DFT results

Compound, Space group, Method, Result
Al2TiO5, "Pnnm, no. 58", rigid-ion Morse (force field), unit cell volume (32 atoms) 376.9 Å³
Ru, -, PBE, unit cell volume 27.48 Å³; number of atoms in the cell 2
KNbO3, R-3, optB88-vdW, volume of the unit cell (hexagonal axes) 456.5 Å³; number of formula units Z 6
alpha-MnS, "Fm-3m, no. 225", r²SCAN+rVV10, cell volume V 136.3 Å³; number of formula units Z 4
Pt4Pd, "R-3m, no. 166", LDA, "unit cell volume (hexagonal axes, Z = 3) 218.1 Å³"
CoNi4Si10, "I4/m, no. 87", r2SCAN, volume of the unit cell 382.9 Å³; number of formula units Z 2
ZrW2C2, Immm, PBEsol, unit cell volume 131.2 Å³; number of formula units Z 2; volume per atom 13.12 Å³
Dy3RuPt2Sn3, P-62m, r2SCAN, volume of the conventional unit cell (9 atoms) 191.2 Å³
Pb2Cd3Se3Te2, R3m, r2SCAN, volume of the unit cell (hexagonal axes) 1060 Å³; number of atoms in the cell 30; volume per atom 35.32 Å³
CsAu3SnSi2Te6, "P3, no. 143", r²SCAN+rVV10, conventional cell volume 438.0 Å³; number of formula units Z 1; volume per atom 33.69 Å³
CsNa4AuSn4, I-4, r2SCAN, cell volume 678.0 Å³; number of formula units Z 2
Ni2TiSi, "Fm-3m, no. 225", r2SCAN, cell volume 189.4 Å³; number of formula units Z 4; volume per atom 11.84 Å³